DFT results

r²SCAN gives Nb<sub>5</sub>O<sub>12</sub>F [Pmma, no. 51] a 4d-projected electron count per Nb site in the occupied bands of 2.4, a barycentre of the filled part of the Nb 4d band referenced to the valence band edge E<sub>v</sub> of -4.18 eV, a 2p-projected electron count per O site in the occupied bands of 4.8, a barycentre of the filled part of the O 2p band referenced to the valence band edge E<sub>v</sub> of -2.78 eV, a 2p-projected electron count per F site in the occupied bands of 5.6 and a barycentre of the filled part of the F 2p band referenced to the valence band edge E<sub>v</sub> of -3.29 eV. r²SCAN predicts that Ca<sub>8</sub>Ga<sub>2</sub>Al [C2/m, no. 12] has a 4s-projected electron count per Ga site in the occupied bands of 1.6, an occupied Ga 4s band centre relative to E<sub>F</sub> of -5.85 eV, a 4p-projected electron count per Ga site in the occupied bands of 3.9, an occupied Ga 4p band centre relative to E<sub>F</sub> of -1.19 eV, a 3p-projected electron count per Al site in the occupied bands of 3.7 and an occupied Al 3p band centre relative to E<sub>F</sub> of -1.16 eV. r2SCAN+U predicts that tavorite LiCr(PO<sub>4</sub>)F has a 3d-projected electron count per Cr site in the occupied bands of 4.0, a barycentre of the filled part of the Cr 3d band referenced to the valence band edge E<sub>v</sub> of -2.67 eV, a 3p-projected electron count per P site in the occupied bands of 1.0, a barycentre of the filled part of the P 3p band referenced to the valence band edge E<sub>v</sub> of -5.95 eV, a 2p-projected electron count per O site in the occupied bands of 5.1 and a barycentre of the filled part of the O 2p band referenced to the valence band edge E<sub>v</sub> of -3.69 eV. r²SCAN predicts that La<sub>3</sub>InGe [Fmmm, no. 69] has a 5p-projected electron count per In site in the occupied bands of 2.2, an occupied In 5p band centre relative to E<sub>F</sub> of -1.44 eV, a 4s-projected electron count per Ge site in the occupied bands of 1.3, an occupied Ge 4s band centre relative to E<sub>F</sub> of -8.01 eV, a 4p-projected electron count per Ge site in the occupied bands of 2.8 and an occupied Ge 4p band centre relative to E<sub>F</sub> of -1.87 eV. r²SCAN predicts that Chevrel phase CeMo<sub>6</sub>S<sub>8</sub> has a 5d-projected electron count per Ce site in the occupied bands of 1.7, a 4f-projected electron count per Ce site in the occupied bands of 1.2, an occupied Ce 4f band centre relative to E<sub>F</sub> of -0.48 eV, a 4d-projected electron count per Mo site in the occupied bands of 5.2, an occupied Mo 4d band centre relative to E<sub>F</sub> of -2.63 eV and a 3p-projected electron count per S site in the occupied bands of 4.5. r2SCAN+rVV10 gives Rb<sub>2</sub>Ag<sub>2</sub>CaBr<sub>6</sub> [C2/m, no. 12] a 4p-projected electron count per Rb site in the occupied bands of 6.0, a barycentre of the filled part of the Rb 4p band referenced to the valence band edge E<sub>v</sub> of -9.83 eV, a 4d-projected electron count per Ag site in the occupied bands of 9.9, a barycentre of the filled part of the Ag 4d band referenced to the valence band edge E<sub>v</sub> of -2.39 eV, a 4p-projected electron count per Br site in the occupied bands of 5.7 and a barycentre of the filled part of the Br 4p band referenced to the valence band edge E<sub>v</sub> of -1.82 eV. r²SCAN gives Hf<sub>3</sub>GeN<sub>2</sub> [P6<sub>3</sub>/mmc, no. 194] a 5d-projected electron count per Hf site in the occupied bands of 2.7, an occupied Hf 5d band centre relative to E<sub>F</sub> of -3.82 eV, a 4s-projected electron count per Ge site in the occupied bands of 1.4, an occupied Ge 4s band centre relative to E<sub>F</sub> of -9.21 eV, a 4p-projected electron count per Ge site in the occupied bands of 2.7 and an occupied Ge 4p band centre relative to E<sub>F</sub> of -3.64 eV. r²SCAN gives TlCu2Se2 [I4/mmm] a 6s-projected electron count per Tl site in the occupied bands of 1.9, an occupied Tl 6s band centre relative to E<sub>F</sub> of -5.14 eV, a 6p-projected electron count per Tl site in the occupied bands of 1.0, a 3d-projected electron count per Cu site in the occupied bands of 9.7, an occupied Cu 3d band centre relative to E<sub>F</sub> of -2.47 eV and a 4p-projected electron count per Se site in the occupied bands of 4.7.